| Compound | Symmetry | Case | Method | Remark | Result |
|---|---|---|---|---|---|
| Al2PtZr | Pnma | - | r2SCAN | - | intraband plasma frequency 1.63 eV; rms Fermi velocity ⟨v_F²⟩^(1/2) 3.54 ×10⁵ m/s; ρ·λ 69.5 ×10⁻¹⁶ Ω m²; lowest plasma frequency ω_p 1.23 eV; max. plasma freq. 1.87 eV; product of bulk resistivity and mean free path (ρ_0λ) along the optimal axis 52.0 ×10⁻¹⁶ Ω m² |
| CeIn2Ir | Cmcm | - | r2SCAN | - | mean atoms-in-molecules (AIM) charge on Ce 1.42 e; mean atoms-in-molecules (AIM) charge on Ir -1.57 e; mean atoms-in-molecules (AIM) charge on In 0.08 e |
| Nb3NiS6 | P6322 | neutral S vacancy, S-rich | r2SCAN | - | E_form 3.40 eV |
| CaH6KRh | F-43m | - | r2SCAN shifted to the HSE06 gap | - | direct absorption edge (α = 10 μm⁻¹) 5.01 eV; direct-transition absorption coefficient α(589 nm) 0.00 per μm; maximum theoretical PV efficiency for a 0.5-micrometer-thick absorber (direct absorption only) 0.0 % |
| Al6CoIr5 | Cmmm | - | r2SCAN + spin-orbit coupling | - | spin magnetisation 0.06 T |
| AuGeTe | P21/c | - | r2SCAN+rVV10 | - | interband ε_2 at 0.5 eV 34; interband ε_2 at 0.75 eV 37; interband ε_2 at 1 eV 35; interband ε_2 at 1.25 eV 27; interband ε_2 at 1.5 eV 17; interband ε_2 at 2 eV 18 |
| Ag2MnSnS4 | I-4 | - | r2SCAN and HSE06 | - | static k value 8.5 |
| As2BNaRb2 | C2/m | - | r2SCAN | - | r2SCAN band gap without spin-orbit coupling 1.91 eV |
| Mg2MnO6W | R3 | - | r2SCAN+U | - | bulk modulus B 153 GPa |
| CeO6Rb3Sr2 | C2/m | - | HSE06 | - | calculated energy band gap 0.41 eV |
| Sr2SnS3Se | Ama2 | - | N12 | - | cell volume per atom 27.6 Å³ per atom |
| Cs2CuO12Pu3 | P-1 | - | r2SCAN+U | - | unsigned quadrupole coupling constant (QCC) of Cu 83.8 MHz; frequency of the uppermost Cu NQR line 42.0 MHz |
| rutile tin dioxide | P42/mnm | complex formed by a Sn vacancy and interstitial H | HSE06 | v_Sn–H_i can rearrange into a lower defect | metastable transition level ε(-/2-) measured from the VBM 1.71 eV; metastable transition level ε(-/2-) measured down from the CBM 1.13 eV |
| InMg2Y3 | P4/mmm | - | AM05 | - | calculated energy band gap 0.00 eV |
| Hf2IrPd | C2/m | - | r2SCAN | - | C46 -36.0 GPa |
| AgO2Pt | P2/m | interstitial H, in equilibrium with the phases into which the crystal would decompose | r2SCAN with HSE06 band edges | further charges may be stable | formation energy with the Fermi level at midgap 1.17 eV |
| Ca3Al2O6 | I4/mmm | Mg on Al's site, in the growth that favours it most | r2SCAN with HSE06 band edges | further charges may be stable | formation energy at the VBM for charge state +1 2.12 eV; formation energy at the VBM for charge state 0 1.23 eV; formation energy at the VBM for charge state -1 1.82 eV |
| In2MgN2 | R-3m | (10-11)-oriented surface, In termination above N, from the bulk band edges | HSE06 | - | surface IP 4.45 eV |
| InTa0.9Nb0.1O4 | P2/c | random mixed crystal | HSE06 | - | calculated SOC-corrected band gap 5.20 eV; calculated lowest direct bandgap 5.47 eV; calculated E_g bowing factor 0.73 eV |
| yttrium orthosilicate | P21/c | interstitial O | r2SCAN with HSE06 band edges | further charges may be stable | transition level ε(2+/+) measured from the VBM 0.46 eV; transition level ε(2+/+) measured down from the CBM 6.06 eV; transition level ε(+/0) measured from the VBM 1.06 eV; donor ionization energy (+/0) 5.46 eV; transition level ε(0/2-) measured from the VBM 2.92 eV; transition level ε(0/2-) measured down from the CBM 3.60 eV |
| BaP2Zn2 | P-3m1 | - | r2SCAN | - | energy above the convex hull 43 meV/atom; energy of cohesion 3.15 eV per atom; ρ 4.96 g/cm³ |
| Cr2K2O8Pb | R-3m | (0001)-oriented surface, K termination above 3 O | r2SCAN | - | mean in-plane tensile surface stress 0.3 N/m |
| CoGa2Ta6 | P-62m | - | r2SCAN | metallic, and in good metals electrons carry most of the heat | B/G 2.08; longitudinal speed of sound 4.89 km/s; transverse elastic wave velocity v_t 2.65 km/s; Debye velocity 2.96 km/s; T_D 346 K; theoretical minimum κ_L 0.88 W m-1 K-1 |
| CoNiW2Sb4 | P-3m1 | - | SevenNet-l3i5 (machine-learned potential) | doubtful: it relaxed to a cell whose proportions differ from the given one's by over 8% | elastic modulus C44 70.65 GPa; isotropic Poisson ratio (VRH) 0.417; speed of sound (longitudinal, polycrystalline) 3.456 km/s; aggregate shear-wave velocity V_S 1.303 km/s; Debye temperature (elastic) 165.1 K |